First-principles data

crystal  space group  system  measured  functional  result
Ca3In2Ge4  C2/m  -  -  DFT-r2SCAN  Re ε_r at 633 nm wavelength 9.2; imaginary part of the relative permittivity at 633 nm 26
La2IrCu3  R-3m  (11-23) surface  -  DFT-r2SCAN  vacuum work function 2.6 eV
open-framework Si (Si24)  -  ε_biax = +0.5% in the (010) plane  unstrained Si (open-framework Si24, Cmcm): band gap 1.3 eV (quasidirect)  SCAN+rVV10  theoretical bandgap energy 0.7 eV
Cu2GaTe2S  Cc  -  -  DFT-r2SCAN  plasma energy 2.57 eV; v_F,rms 3.71 ×10⁵ m/s; resistivity–mean free path product (ρλ) 30.0 ×10⁻¹⁶ Ω m²; smallest principal plasma frequency 2.28 eV; maximum Drude plasma frequency 2.78 eV; product of bulk resistivity and mean free path (ρ_0λ) along the optimal axis 26.2 ×10⁻¹⁶ Ω m²
ordered ZnTe0.5S0.5  Cm  -  -  DFT-r2SCAN  largest thickness-shear coupling k² 0.0 %; thin-film piezo coefficient e31f (max.) 0.05 C/m2; (e_31,f²/ε)_max 0 GPa
KTl3Co2Cl8  P-3m1  -  -  r²SCAN+U+rVV10  theoretical bandgap energy 3.5 eV
pyrite-type PdSb2(111)/hexagonal Ru(0001) junction  -  -  -  r²SCAN+rVV10  work of separation per unit area 2.89 J/m2; shortest interfacial contact distance 2.68 Å; contact potential difference (CPD) -0.566 eV
CoMn4O8  R-3m  -  -  DFT-HSE06  theoretical bandgap energy 2.2 eV